Compound  Space group  Method  Unit cell volume (Z = 4) [Å³]
ullmannite-type IrSbSe  P213  PET-OMAD-S (machine-learned potential)  236.5